Crystal & Method & Remark & Optical constant n at 1550 nm \\
\hline
Ge0.49Sb0.15S0.36 glass & r2SCAN with HSE06's shift & a learned potential made the glass & 4.165 \\